1. Ge2 Hf2 Ta1 V1 in Immm: HSE06 hybrid DFT energy of formation -0.72 eV/atom